Calculated properties

When W2Ga5 in P4/mbm is calculated with r2SCAN meta-GGA, the calculated band-gap energy (incl. SOC) is 0.00 eV.
We ran r2SCAN+rVV10 on Ag2HgSnTe2Se2 in Fmm2 and found that its calculated band-gap energy (incl. SOC) is 0.00 eV.
When CaHgSn in P63/mmc is calculated with HSE06 hybrid DFT, the calculated band-gap energy (incl. SOC) is 0.00 eV.
When W11MoO36 in Pmmm is calculated with HSE06 hybrid DFT, the calculated band-gap energy (incl. SOC) is 1.56 eV.
When Hg35CdO35(O3) in P1 is calculated with HSE06 hybrid DFT, the calculated band-gap energy (incl. SOC) is 2.30 eV and the decomposition energy ΔEd (compound minus competing phases) is 37 meV per atom.
We ran HSE06 hybrid DFT on GdFe3O6 in Pnma and found that its calculated band-gap energy (incl. SOC) is 2.74 eV.
When OsBe4Si in F-43m is calculated with r2SCAN meta-GGA, the calculated band-gap energy (incl. SOC) is 0.00 eV.
When ScIr3Ge7 in R-3c is calculated with r2SCAN meta-GGA, the calculated band-gap energy (incl. SOC) is 0.00 eV.
When Mg2ZrIn4Sn in I4/mmm is calculated with r2SCAN meta-GGA, the calculated band-gap energy (incl. SOC) is 0.00 eV.
When Sc2IrIn in P4/mmm is calculated with r2SCAN meta-GGA, the calculated band-gap energy (incl. SOC) is 0.00 eV.
When Fe3Pt5 in C2/c is calculated with r2SCAN meta-GGA, the calculated band-gap energy (incl. SOC) is 0.00 eV.
When TiPd14Sn in P4/mmm is calculated with r2SCAN meta-GGA, the calculated band-gap energy (incl. SOC) is 0.00 eV.
We ran r2SCANh on Sr4Mg4HgCo3(PO4)8 in P1 and found that its calculated band-gap energy (incl. SOC) is 3.45 eV, its volumetric mass density is 4.24 g/cm³ and its decomposition energy ΔEd (compound minus competing phases) is 30 meV per atom.
When Na2SrSn4 in C2/c is calculated with HSE06 hybrid DFT, the calculated band-gap energy (incl. SOC) is 0.00 eV.
When Ca2MnIr2 in C2/c is calculated with r2SCAN meta-GGA, the calculated band-gap energy (incl. SOC) is 0.00 eV.
We ran HSE06 hybrid DFT on a configurationally random alloy of CdS0.114Se0.886 in P63mc and found that its calculated band-gap energy (incl. SOC) is 1.53 eV and its calculated band gap bowing parameter is 0.18 eV.
We ran HSE06 hybrid DFT on a configurationally random alloy of Ti0.925Ce0.075O2 in Pbca and found that its calculated band-gap energy (incl. SOC) is 3.80 eV.
We ran HSE06 hybrid DFT on a configurationally random alloy of SnS1.487O0.513 in P-3m1 and found that its calculated band-gap energy (incl. SOC) is 2.69 eV.
We ran HSE06 hybrid DFT on a configurationally random alloy of Ba5Nb3.5Ta0.5O15 in P-3m1 and found that its calculated band-gap energy (incl. SOC) is 4.15 eV, its calculated direct band gap is 4.20 eV, its calculated band gap bowing parameter is 0.25 eV and its bowing parameter with spin-orbit coupling is 0.17 eV.
We ran r2SCAN meta-GGA on Ba13Au2 in P-1 and found that its calculated band-gap energy (incl. SOC) is 0.00 eV.
When Cu3Au8Ga2 in P2/m is calculated with r2SCAN meta-GGA, the calculated band-gap energy (incl. SOC) is 0.00 eV.
We ran HSE06 hybrid DFT on BaPd2SbP in I4/mmm and found that its calculated band-gap energy (incl. SOC) is 0.00 eV.
We ran r2SCAN meta-GGA on YAu4In3 in R-3m and found that its calculated band-gap energy (incl. SOC) is 0.00 eV.
We ran HSE06 hybrid DFT on AuAsTe4 in C2/m and found that its calculated band-gap energy (incl. SOC) is 0.00 eV.
When YNi4Sn in Cmmm is calculated with r2SCAN meta-GGA, the calculated band-gap energy (incl. SOC) is 0.00 eV.
When NpBe13 in Fm-3c is calculated with r2SCAN meta-GGA, the calculated band-gap energy (incl. SOC) is 0.00 eV. Measurements on it find a band gap of 0 eV (a metal, no gap).
When Cs4TlMn3Br12 in Im-3m is calculated with HSE06 hybrid DFT, the calculated band-gap energy (incl. SOC) is 0.53 eV.
We ran HSE06 hybrid DFT on Ba2AuSb3 in Fmmm and found that its calculated band-gap energy (incl. SOC) is 0.00 eV.
When Mg2Ir2Si in Immm is calculated with r2SCAN meta-GGA, the calculated band-gap energy (incl. SOC) is 0.00 eV.
We ran r2SCAN+rVV10 on ordered Sn0.75Ge0.25Se in P2/c and found that its calculated band-gap energy (incl. SOC) is 0.00 eV.
When LaPTe in P21/m is calculated with HSE06 hybrid DFT, the calculated band-gap energy (incl. SOC) is 0.00 eV.
We ran r2SCAN meta-GGA on Sc2CoSn6 in Cmmm and found that its calculated band-gap energy (incl. SOC) is 0.00 eV.